DFT results

We ran r²SCAN on FePd₂Ag [P4/mmm] and found that its DOS(E_F) is 0.38 per eV per atom.
We ran r²SCAN on MnCu3Au3 [P63/m] and found that its 3d-projected electron count per Mn site in the occupied bands is 5.5, its occupied Mn 3d band centre relative to E_F is -3.44 eV, its 3d-projected electron count per Cu site in the occupied bands is 9.8, its occupied Cu 3d band centre relative to E_F is -2.74 eV, its 5d-projected electron count per Au site in the occupied bands is 9.7 and its occupied Au 5d band centre relative to E_F is -4.84 eV.
We ran r²SCAN on Cs₂NpF₈ [I4/mmm] and found that its formation energy relative to the convex hull is 0.0 meV/atom, its E_coh is 4.37 eV/atom, its crystallographic density D_x is 3.90 g/cm^3 and its formation enthalpy with spin-orbit coupling is -3.236 eV/atom.
When HfRh4Ga3 [P4/mmm] is calculated with r²SCAN, the interband ε_2 at 3 eV is 18 and the interband ε_2 at 5 eV is 11.
We ran r2SCANh on LiMgNbO₄ [Imma] and found that its net magnetization is 0.00 μB/atom.
We ran HSE06 on Mg_Pr in Cs₃Pr₂PmS₆ [C2/m] (remark: 4f levels left out) and found that its (+1/+3) transition level above the valence band is 0.69 eV, its (+1/+3) transition level below the conduction band is 2.32 eV, its (−1/+1) transition level above the valence band is 0.99 eV and its (−1/+1) transition level below the conduction band is 2.02 eV.
When Ta₂Nb₃W₂ [C2/m] is calculated with r²SCAN, the plasma energy ħω_p is 6.23 eV, the RMS Fermi velocity is 5.09 ×10⁵ m/s, the ρλ is 7.01 ×10⁻¹⁶ Ω m², the smallest principal plasma frequency is 5.97 eV, the max. plasma freq. is 6.61 eV and the ρ × λ (best axis) is 6.33 ×10⁻¹⁶ Ω m².
When Al on Hf's site in CsAgHfTe3 [P21/m] (in the growth that favours it most) is calculated with r2SCAN+rVV10 with HSE06 band edges, the formation energy at the VBM for charge state 0 is 0.89 eV and the formation energy at the VBM for charge state -1 is 0.92 eV.
When PrSbO₄ [P2₁/c] is calculated with r²SCAN (remark: 4f levels left out), the formation energy relative to the convex hull is 8 meV/atom, the crystallographic density D_x is 6.27 g/cm^3 and the formation enthalpy with spin-orbit coupling is -2.511 eV/atom.
We ran r2SCAN+rVV10 on C₁₇H₁₅CdNO₆ [C2/c] and found that its zz component of the N electric-field-gradient tensor in its principal axis system is -6.36 ×10²¹ V/m², its quadrupole asymmetry parameter for nitrogen is 0.11, its magnitude of the N quadrupole coupling constant is 3.15 MHz, its highest pure quadrupole resonance frequency of nitrogen is 2.45 MHz, its zz component of the Cd electric-field-gradient tensor in its principal axis system is 11.1 ×10²¹ V/m² and its quadrupole asymmetry parameter for cadmium is 0.82.
When K2PBr5 [I4mm] is calculated with r2SCAN+D3(BJ), the formation energy per atom is -1.32 eV/atom.
We ran r²SCAN on non-crystalline tungsten-silicon (61 at.% W and 39 at.% Si) (remark: a learned potential made the glass) and found that its mass density ρ_m is 13.7 g/cm^3.
We ran r2SCAN+rVV10 on C₃₂H₃₆FeN₄ [P1̄] and found that its net magnetization is 0.03 μB/atom.
When CaGeTe₂ [Pm] is calculated with r2SCAN+rVV10, the hole mass 2° off the bc-plane normal is 0.29 m_e, the m_h* along b is 0.43 m_e and the hole effective mass at 2° from the c axis is 5.8 m_e.
When LaNdMn₂As₂Te₂ [Pmm2] (transition: Curie) is calculated with HSE06 fit to orders, the MFA Curie temperature from a fit to magnetic orderings calculated with HSE06 is 890 K, the Curie–Weiss temperature Θ_CW from a spin-model fit to HSE06 energies of magnetic orders is -1513 K and the magnon bandwidth from HSE06 energy mapping is 103 meV.
We ran r2SCAN+rVV10 shifted to the HSE06 gap on Rb2MgPu2Se6 [C2/m] and found that its n at 589 nm along the indicatrix axis 3° from the crystallographic c axis is 2.28, its refractive index along the b axis at 589 nm is 2.65 and its refractive index at 589 nm nearly parallel to a* is 2.73.
We ran HSE06 on Y₃VO₆ [R3̄] and found that its largest absolute integrated magnetization in any V atomic sphere is 1.60 Bohr magnetons.
We ran MS0 on a LaRhGeO(101) slab [P4/nmm] (11.1 Å thick film) and found that its electronic density of states near the Fermi level (within about 0.2 eV) is 0.189 states/eV per atom.
We ran r2SCAN+rVV10 and r2SCAN on Bi₂Te₂S [R3m] (remark: signs depend on the cell's orientation) and found that its piezoelectric polarisation per unit strain, e15 is -0.61 C/m2, its piezoelectric polarisation per unit strain, e22 is 0.51 C/m2, its piezoelectric polarisation per unit strain, e31 is -0.33 C/m2 and its piezoelectric polarisation per unit strain, e33 is -0.72 C/m2.
We ran r2SCANh on NiWO4 [P2/c] and found that its formation energy per atom is -2.08 eV/atom. When it is measured, the formation enthalpy is -270.9 kcal/mol (298 K).
When La₂CoAu [R3̄m] is calculated with r²SCAN, the real part of the dielectric constant at a wavelength of 633 nm is -7.0 and the absorptive part ε_2 of the complex permittivity for 633 nm light is 24.
We ran r²SCAN on Mg₃Ti₂O₇ [Cmc2₁] and found that its frequency of the strongest IR mode is 170 cm-1, its highest infrared intensity among the vibrational modes is 2443 km/mol, its total integrated IR intensity is 16138 km/mol and its highest polar LO phonon frequency is 797 cm-1.
We ran r2SCAN shifted to the HSE06 gap on FeAsP [Pmn2₁] and found that its calculated absorption onset relative to the band gap is 0.37 eV, its direct absorption edge (α = 10 μm⁻¹) is 2.08 eV, its direct absorption coefficient at 589 nm is 12 per μm and its theoretical maximum power conversion efficiency of a 0.5 μm thick solar cell from direct absorption is 20.7 %.
When SrZnCr₂O₈ [R3̄] (300 K) is calculated with r²SCAN, the median mean free path of heat carriers is 5.9 nm, the median v_g of heat-carrying phonons is 2.3 km/s and the τ_median of heat-conducting phonons is 2.1 ps.